Calculated properties

Compound & Symmetry & Method & Result \\
\hline
triclinic C$_{18}$H$_{12}$CrF$_{6}$ & P$\bar{1}$ & r2SCAN+rVV10 shifted to the HSE06 gap & refractive index at 589 nm in a direction 6° from the a axis 1.82; refractive index at 589 nm for light polarized at 40° to b 1.85; principal index of refraction at λ = 589 nm with vibration direction 42° from c 1.91 \\
monoclinic Ag$_{3}$(AsF$_{6}$)Br$_{2}$ & C2/m & r2SCAN shifted to the HSE06 gap & refractive index at 589 nm in a direction 31° from the a axis 1.77; refractive index n$_{b}$ at 589 nm 1.81; principal index of refraction at λ = 589 nm with vibration direction 33° from c 1.87 \\
monoclinic C$_{8}$H$_{20}$I$_{4}$N$_{2}$Pb & P2$_{1}$/c & r2SCAN+rVV10 shifted to the HSE06 gap & n(589 nm) for E ⊥ bc 2.02; refractive index n$_{b}$ at 589 nm 2.15; RI at 589 nm (along c) 2.16 \\
Rb2Sr(TeO3)2 & R-3m & r2SCAN shifted to the HSE06 gap & refractive index for 589 nm light polarised normal to the c axis 1.86; RI at 589 nm (along c) 1.70 \\
CuAl(SO4)2Cl·14H2O & P-1 & r2SCAN+rVV10 shifted to the HSE06 gap & principal index of refraction at λ = 589 nm with vibration direction 29° from c 1.44; refractive index at 589 nm in a direction 40° from the a axis 1.46; refractive index at 589 nm for light polarized at 43° to b 1.47 \\
monoclinic Sr$_{3}$Co$_{2}$IrO$_{9}$ & C2 & r2SCAN+U shifted to the HSE06 gap & refractive index at 589 nm in a direction 40° from the a axis 2.94; refractive index n$_{b}$ at 589 nm 3.09; principal index of refraction at λ = 589 nm with vibration direction 40° from c 3.17 \\
monoclinic C$_{16}$H$_{12}$N$_{6}$O$_{6}$ & P2$_{1}$/c & r2SCAN+rVV10 shifted to the HSE06 gap & principal index of refraction at λ = 589 nm with vibration direction 26° from c 1.86; refractive index n$_{b}$ at 589 nm 1.97; refractive index at 589 nm in a direction 44° from the a axis 2.18 \\
SrAs2O4 & C2 & r2SCAN+rVV10 shifted to the HSE06 gap & refractive index at 589 nm in a direction 3° from the a axis 1.82; index of refraction at 589 nm almost perpendicular to the ab-plane 1.84; refractive index n$_{b}$ at 589 nm 1.87 \\
hexagonal Li$_{2}$Ba$_{2}$SbAs & P$\bar{6}$m2 & r2SCAN+rVV10 shifted to the HSE06 gap & refractive index for 589 nm light polarised normal to the c axis 3.93; RI at 589 nm (along c) 3.64 \\
monoclinic SrCaMgSi$_{2}$O$_{7}$ & P2$_{1}$ & r2SCAN shifted to the HSE06 gap & refractive index n$_{b}$ at 589 nm 1.64; RI at 589 nm (along c) 1.64; n(589 nm) for E ⊥ bc 1.65 \\
rhombohedral Ti$_{2}$FeNiSb$_{2}$ & R3m & r2SCAN shifted to the HSE06 gap & refractive index for 589 nm light polarised normal to the c axis 6.68; RI at 589 nm (along c) 6.75 \\
Mn(HSO4)2 & P21/c & r2SCAN+U shifted to the HSE06 gap & principal index of refraction at λ = 589 nm with vibration direction 8° from c 1.56; refractive index n$_{b}$ at 589 nm 1.58; index of refraction at 589 nm approximately perpendicular to the bc-plane 1.59 \\